Simulation summary

Calculations on tetragonal Sr2Cu4AuAs3 (space group P-4m2, #115) with r²SCAN yield a calculated band gap with spin-orbit coupling of 0.00 eV.
Calculations on Hf5MoRu4 (space group P4/mmm) with r²SCAN yield a calculated band gap with spin-orbit coupling of 0.00 eV.
Calculations on orthorhombic Cs2KAm2Si4O14 (space group Cmmm, #65) with r²SCAN yield a calculated band gap with spin-orbit coupling of 0.00 eV.
Calculations on Y7Pd2Pt2 (space group Imm2) with r²SCAN yield a calculated band gap with spin-orbit coupling of 0.00 eV.
Calculations on monoclinic Sr2Pd3Sn2 (space group C2/m, #12) with r²SCAN yield a calculated band gap with spin-orbit coupling of 0.00 eV.
With HSE06, we obtain for BiO2 (space group I4/m) a calculated band gap with spin-orbit coupling of 0.00 eV. Experiment gives BiO2 (monoclinic, C2/c) an optical gap of 2.0 eV (powder, UV-Vis diffuse reflectance).
With HSE06, we obtain for tetragonal CaNi2Sb2 (space group I4/mmm, #139) a calculated band gap with spin-orbit coupling of 0.00 eV.
Calculations on LaYAg2Pb2 (space group P3m1) with r²SCAN yield a calculated band gap with spin-orbit coupling of 0.00 eV.
Calculations on Hf3NbRu4 (space group Pmmm) with r²SCAN yield a calculated band gap with spin-orbit coupling of 0.00 eV.
With r²SCAN, we obtain for monoclinic La2Pd2Au3 (space group C2/m, #12) a calculated band gap with spin-orbit coupling of 0.00 eV.
With HSE06, we obtain for a disordered solid solution of (Nb0.25Sb0.75)2O5 (space group C2/c, #15) a calculated band gap with spin-orbit coupling of 2.99 eV.
With r²SCAN, we obtain for orthorhombic PtAg14Au (space group Amm2, #38) a calculated band gap with spin-orbit coupling of 0.00 eV.
Calculations on trigonal Y2HfRh3 (space group P-3m1, #164) with r²SCAN yield a calculated band gap with spin-orbit coupling of 0.00 eV.
Calculations on hexagonal Hf2CP (space group P63/mmc, #194) with r²SCAN yield a calculated band gap with spin-orbit coupling of 0.00 eV.
With r²SCAN+rVV10, we obtain for Cs2NaSnSb2 (space group Ibam) a calculated band gap with spin-orbit coupling of 0.00 eV.
Calculations on rhombohedral Hf2ZrCu9 (space group R-3m, #166) with r²SCAN yield a calculated band gap with spin-orbit coupling of 0.00 eV.
With r²SCAN, we obtain for tetragonal Ca2MnIr4Ga3 (space group P-4m2, #115) a calculated band gap with spin-orbit coupling of 0.00 eV.
With r²SCAN+rVV10, we obtain for Th6Sb3AsP2 (space group C2/m) a calculated band gap with spin-orbit coupling of 0.00 eV.
Calculations on FeNbTe5 (space group Cmcm) with r²SCAN+rVV10 yield a calculated band gap with spin-orbit coupling of 0.00 eV.
With r²SCAN, we obtain for monoclinic Pd8AgTe2 (space group C2/m, #12) a calculated band gap with spin-orbit coupling of 0.00 eV.
Calculations on Y3ZrBi5 (space group P63/mcm) with r²SCAN+rVV10 yield a calculated band gap with spin-orbit coupling of 0.00 eV.
With r²SCAN+rVV10, we obtain for KAg3VTe4 (space group R3m) a calculated band gap with spin-orbit coupling of 0.00 eV.
Calculations on monoclinic Pd4Au2Bi3 (space group C2/m, #12) with r²SCAN yield a calculated band gap with spin-orbit coupling of 0.00 eV.
Calculations on monoclinic NaMnHfS3 (space group P21/m, #11) with r²SCAN yield a calculated band gap with spin-orbit coupling of 0.00 eV.